DFT results

| crystal | symmetry | method | result |
|---|---|---|---|
| tetragonal ruthenium tetroxide | #121 | PET-MAD-S 1.6+D3(BJ) (machine-learned potential) | unit cell volume (Z = 2) 154.2 Å³; volume per atom 15.42 Å³ |
| cubic NaAgLiRhH$_{6}$ | #216 | DFT (LDA) | unit cell volume (40 atoms) 332.1 Å³ |
| orthorhombic Ag$_{2}$CoSi$_{2}$O$_{6}$ | #43 | PBE+U | unit cell volume (Z = 8) 1241 Å³ |
| tetragonal Fe$_{5}$B$_{2}$Si | #140 | PET-OMat-S (machine-learned potential) | unit cell volume 310.1 Å³; number of atoms in the cell 32; volume per atom 9.691 Å³ |
| Pb2TeS | R-3m | DFT-PBEsol | unit cell volume (hexagonal axes) 351.7 Å³; number of atoms in the cell 12; volume per atom 29.31 Å³ |
| NiFe | Pm-3m | SevenNet-l3i5 (machine-learned potential) | unit cell volume (2 atoms) 22.56 Å³ |
| monoclinic MgSn$_{2}$Pb$_{2}$Se$_{5}$ | #8 | DFT-r2SCAN | unit cell volume 543.6 Å³; number of formula units Z 2 |
| Al6BAs7 | R3m | DFT-PBEsol | unit cell volume (hexagonal axes, 42 atoms) 909.2 Å³ |
| hexagonal cupric oxide | #186 | DFT (LDA) | unit cell volume 43.08 Å³; number of atoms in the cell 4 |
| TiTaAl6 | P4/mmm | PET-OMat-S (machine-learned potential) | unit cell volume (Z = 1) 127.1 Å³ |
| hexagonal Zr$_{5}$GaBi | #174 | DFT-r2SCAN | unit cell volume 1414 Å³; number of formula units Z 9; volume per atom 22.45 Å³ |
| Ge2C | Imma | DFT-PBEsol | unit cell volume 180.0 Å³; number of formula units Z 4 |
| tetragonal Hf$_{3}$Ti$_{2}$Co$_{2}$Pd$_{13}$ | #123 | DFT-r2SCAN | unit cell volume 300.2 Å³; number of atoms in the cell 20; volume per atom 15.01 Å³ |
| Li6NiPb2 | P-62m | MACE-MPA-0 (machine-learned potential) | unit cell volume (Z = 1) 168.5 Å³ |
| tetragonal TiAg$_{2}$Al | #99 | PET-OMAD-S (machine-learned potential) | unit cell volume (4 atoms) 64.44 Å³; volume per atom 16.11 Å³ |
| L12 CrPt$_{3}$ | - | TM | unit cell volume (4 atoms) 57.81 Å³ |
| A15 V$_{3}$Ir | - | vdW-DF3-opt2 | unit cell volume (8 atoms) 107.2 Å³ |
| SiO2 | P21 | PET-OMAD-S (machine-learned potential) | unit cell volume (12 atoms) 184.0 Å³ |
| Pt2Sn3 | R-3c | MACE-MPA-0 (machine-learned potential) | unit cell volume (hexagonal axes) 706.9 Å³; number of formula units Z 6 |
| monoclinic Zr$_{2}$BiAsSe$_{2}$ | #8 | DFT (LDA) | unit cell volume (12 atoms) 257.7 Å³ |
| tetragonal Ti$_{2}$TaWN$_{4}$ | #139 | DFT-HSE06 | unit cell volume 156.7 Å³; number of formula units Z 2; volume per atom 9.794 Å³ |
| hexagonal W$_{3}$MoS$_{8}$ | #187 | GFN1-xTB (tight binding) | unit cell volume 205.7 Å³; number of formula units Z 1 |
| rhombohedral In$_{2}$Ga$_{3}$As$_{5}$ | #160 | DFT-PBEsol | unit cell volume (hexagonal axes) 746.7 Å³; number of formula units Z 3; volume per atom 24.89 Å³ |
| Ag5Zn2 | P-1 | DFT-PBEsol | unit cell volume (Z = 1) 111.2 Å³; volume per atom 15.89 Å³ |